compound	symmetry	measured	method	result
cubic boron arsenide	F4̄3m, #216	zone-centre LO phonon = 714 cm⁻¹ (zinc blende, Raman scattering)	r2SCAN+D4	highest zone-center phonon frequency with LO-TO splitting 708 cm^-1; ω_LO(q → 0) 708 cm^-1
calcite-type ferric borate	-	-	r2SCAN+U, with HSE06's ε∞	highest zone-center phonon frequency with LO-TO splitting 1358 cm^-1